Calculated properties

* diantimony tritelluride (P-3m1, No. 164), temperature: 600, carriers: holes, doping: 19: DFT (r2SCAN) computed band gap in the presence of spin-orbit coupling 0.21 eV [expt.: Sb2Te3 (phase not stated): band gap = 0.3 eV (thermal gap, slowly crystallized samples; zero gap also reported)]
* Be3Te2Se (Cmc21, No. 36), temperature: 300, carriers: holes, doping: 19: r²SCAN's bands with HSE06's correction to the gap (with spin-orbit coupling) computed band gap in the presence of spin-orbit coupling 2.97 eV
* LuAgTe2 (P3m1, No. 156), temperature: 300, bands: hse06, carriers: electrons, doping: 19: derived from HSE06 and from r²SCAN's bands fitted to HSE06's (with spin-orbit coupling) computed band gap in the presence of spin-orbit coupling 1.46 eV
* NaCuS (P63/mmc, No. 194), gap: HSE06, wavelength: 589, thickness: 500: HSE06 (with r²SCAN's spin-orbit coupling added) computed band gap in the presence of spin-orbit coupling 1.47 eV, computed direct–fundamental bandgap difference ΔEg with spin-orbit coupling (SOC) 0.00 eV
* corundum-type Mg4Ta2O9 (P-3c1, No. 165), temperature: 300, bands: hse06, carriers: holes, doping: 19: derived from HSE06 and from r²SCAN's bands fitted to HSE06's (with spin-orbit coupling) computed band gap in the presence of spin-orbit coupling 5.91 eV
* thulium oxysulfide (P-3m1, No. 164): derived from HSE06 and from r²SCAN's bands with HSE06's correction to the gap (with spin-orbit coupling) (remark: 4f levels left out) computed band gap in the presence of spin-orbit coupling 4.08 eV
* Li3AuRe4O8F16 (Pmm2, No. 25): hybrid DFT (HSE06) computed band gap in the presence of spin-orbit coupling 1.48 eV
* Ba4Ti3SnO12 (R3m): hybrid DFT (HSE06) computed band gap in the presence of spin-orbit coupling 4.33 eV
* burnt lime (P63/mmc, No. 194), temperature: 300, bands: hse06, carriers: holes, doping: 19: derived from HSE06 and from r²SCAN's bands fitted to HSE06's (with spin-orbit coupling) computed band gap in the presence of spin-orbit coupling 5.17 eV [expt.: CaO (Fm-3m): band gap = 7.0 eV]
* CuAu-ordered copper aluminum selenide (P-4m2, No. 115), temperature: 300, carriers: holes, doping: 19: derived from HSE06 and from r²SCAN's bands with HSE06's correction to the gap (with spin-orbit coupling) computed band gap in the presence of spin-orbit coupling 1.87 eV [expt.: CuAlSe2 (chalcopyrite, I-42d): band gap = 2.71 eV]
* CsNdO2 (P63/mmc): r²SCAN's bands with HSE06's correction to the gap (with spin-orbit coupling) (remark: 4f levels left out) computed band gap in the presence of spin-orbit coupling 4.17 eV
* Ca13Mg8Te7O42 (R3, No. 146): hybrid DFT (HSE06) computed band gap in the presence of spin-orbit coupling 5.01 eV
* platinous iodide (P21/c, No. 14), temperature: 300, carriers: electrons, doping: 19: r²SCAN's bands with HSE06's correction to the gap (with spin-orbit coupling) computed band gap in the presence of spin-orbit coupling 1.46 eV
* Ba2AsI (R-3m): derived from HSE06 and from r²SCAN's bands fitted to HSE06's (with spin-orbit coupling) computed band gap in the presence of spin-orbit coupling 1.76 eV